Simulation summary

PBEsol gives K2InLiTeSe (I212121, no. 24) a volume of the conventional unit cell of 739.8 Å³, a number of atoms in the cell of 24 and a volume per atom of 30.82 Å³.
r2SCAN gives Ag2HgSiSe3Te (Cm, no. 8) a volume of the unit cell (16 atoms) of 434.2 Å³.
r2SCAN+rVV10 gives Sr2BiAlSe5 (Cmc21, no. 36) a volume of the unit cell of 982.1 Å³ and a number of formula units Z of 4.
r2SCAN gives CuZnSn4O10 (Amm2) a unit cell volume of 419.6 Å³ and a number of formula units Z of 2.
PET-MAD-S 1.6 (machine-learned potential) predicts that Hf3TiO8 (P2/m, no. 10) has a conventional cell volume of 143.9 Å³, a number of formula units Z of 1 and a volume per atom of 11.99 Å³.
r2SCAN+rVV10 predicts that Li3YBr6 (C2/c, no. 15) has a conventional cell volume of 1020 Å³ and a number of formula units Z of 4.
r2SCAN+rVV10 gives CsCaZnCl5 (P-1, no. 2) a cell volume (Z = 2) of 446.2 Å³.
vdW-DF-cx predicts that Pd3Te4 (R-3m, no. 166) has a unit-cell volume (hexagonal axes) of 481.7 Å³ and a number of atoms in the cell of 21.
r2SCAN predicts that GeSnO3 (Amm2, no. 38) has a conventional cell volume (10 atoms) of 132.9 Å³.
r2SCAN gives SrCa2RhO6 (P21/c, no. 14) a unit cell volume of 270.8 Å³ and a number of formula units Z of 2.
PBEsol gives WPt (Amm2, no. 38) a conventional cell volume (Z = 6) of 181.8 Å³ and a volume per atom of 15.15 Å³.
r2SCAN gives VZr2 (P6/mmm, no. 191) a conventional cell volume (Z = 1) of 59.41 Å³.